First-principles data

WHfTiO6 (space group P1) / GGA-PBEsol (remark: doubtful) / a 5.291 Å
orthorhombic AgCNO (space group Cmcm), Cr(Ag) center, 12.5% Cr doping / r2SCAN+D3(BJ) / a 3.461 Å / unit-cell edge length b 10.88 Å / cell parameter along the c axis 6.030 Å / average of the 2 shortest interatomic distances from the doping site 2.167 Å / relative change in mean atomic volume -4.107 %
trigonal CInTiV (space group P-3m1), Sn(In) center, 1 in every 8 substituted / r²SCAN / a 3.088 Å / cell parameter along the c axis 13.70 Å / average of the 12 shortest interatomic distances from the doping site 3.017 Å / relative change in mean atomic volume 0.028 %
orthorhombic CdO4Sn3 (space group Amm2), (001)-plane biaxial strain: -1% / r2SCAN+D3(BJ) / a 3.829 Å / unit-cell edge length b 7.395 Å / cell parameter along the c axis 9.354 Å / density ρ 6.676 g/cm³ / average nearest-neighbor distance ⟨dNN⟩ 2.154 Å / shortest bond length from Cd to its first coordination sphere 2.251 Å